First-principles data

crystal	space group	method	result
neptunium rhodium silicide (NpRh2Si2)	No. 139	r2SCAN	density of states within about 0.2 eV of the Fermi level 0.559 states/eV per atom; spin polarisation near the Fermi level 27.83 %; largest spin moment on one atom 3.731 μB
VAg5S4F2	No. 38	r2SCAN	energy above hull 197 meV/atom; cohesive energy 3.42 eV/atom; density 5.49 g/cm³
molybdenum manganese nitride (Mo3Mn3N)	No. 227	r2SCAN	quadrupole coupling size (N) 0.240 MHz; highest NQR line (N) 0.180 MHz
C8H14I2N2	No. 64	r2SCAN+rVV10 shifted to the HSE06 gap	theoretical onset above band gap 0.03 eV; onset of direct absorption at 10 per μm 2.37 eV; direct absorption at 589 nm 0.99 per μm; efficiency of an ideal solar cell 0.5 μm thick by direct absorption 21.6 %